{"formula": "Ag3 Au4 Ga4", "sg": "P-1, No. 2", "xc": "r2SCAN", "plasma frequency ω_p [eV]": 5.90, "v_F,rms [×10⁵ m/s]": 8.94, "ρλ [×10⁻¹⁶ Ω m²]": 13.8, "lowest plasma frequency ω_p [eV]": 5.28, "ω_p,max [eV]": 6.72, "ρλ along the most favorable axis [×10⁻¹⁶ Ω m²]": 11.7}
{"formula": "CrRu2Ir5", "sg": "Fmm2", "xc": "r2SCAN", "resistivity–mean free path product along the worst axis [×10⁻¹⁶ Ω m²]": 8.37}
{"formula": "Ba3ZrP3", "sg": "Cmce", "xc": "r²SCAN+rVV10", "distance between the nearest zirconium and phosphorus atoms [Å]": 2.54, "distance between the nearest barium and phosphorus atoms [Å]": 3.20}
{"formula": "tetragonal LuVO4(100) on top of trigonal La2O3(01-11)", "xc": "r²SCAN+rVV10", "work per unit area to separate the interface into two free surfaces [J/m2]": 0.87, "shortest interfacial contact distance [Å]": 2.10, "interface dipole potential step ΔV [eV]": 1.06}